{"compound": "amorphous 37Ta2O5-34.2PbO-28.8ZrO2 (mol%)", "method": "r2SCAN+rVV10", "remark": "a learned potential made the glass", "harmonic c_V at 100 K [J/(g K)]": 0.136, "harmonic c_V at 150 K [J/(g K)]": 0.191, "harmonic c_V at 200 K [J/(g K)]": 0.233, "harmonic c_V at 250 K [J/(g K)]": 0.265, "harmonic c_V at 300 K [J/(g K)]": 0.288, "harmonic c_V at 400 K [J/(g K)]": 0.318}